Calculated properties

With r2SCAN, we obtain for AuBr3Lu2O2 (P2_1/m) a cell volume (16 atoms) of 347.8 Å³.